First-principles data

| Formula | Space group | Theory | 450 nm reflectance [%] | 550 nm reflectance [%] | 633 nm reflectance [%] | 650 nm reflectance [%] |
|---|---|---|---|---|---|---|
| hexagonal La1 Ni6 Si4 | #187 | r²SCAN | 41 | 49 | 53 | 52 |
| monoclinic Ir2 Mg2 Sn1 | #15 | r²SCAN | 45 | 47 | 49 | 50 |
| orthorhombic Ge1 Mo5 V6 | #71 | r²SCAN | 58 | 58 | 62 | 62 |
| tetragonal As3 Ca2 Ni4 Pt1 | #115 | r²SCAN | 50 | 53 | 58 | 59 |
| rhombohedral Ag1 Ir2 La4 | #166 | r2SCAN+rVV10 | 37 | 44 | 53 | 54 |
| tetragonal Ag1 In2 Y1 | #139 | r²SCAN | 63 | 62 | 61 | 61 |
| orthorhombic Ba1 Mg5 Zn2 | #71 | r²SCAN | 67 | 70 | 72 | 71 |
| orthorhombic Pd1 Se3 Sr1 Y1 | #63 | r²SCAN | 26 | 23 | 20 | 20 |
| Ti2CrPd | P4/mmm | r²SCAN | 54 | 51 | 54 | 55 |
| trigonal Al2 Pt3 Ti1 | #164 | r²SCAN | 42 | 52 | 57 | 57 |
| orthorhombic Pt3 Si2 | #63 | r²SCAN | 47 | 49 | 54 | 55 |
| monoclinic Au7 In2 Sb2 Sn1 | #12 | r²SCAN | 68 | 73 | 74 | 74 |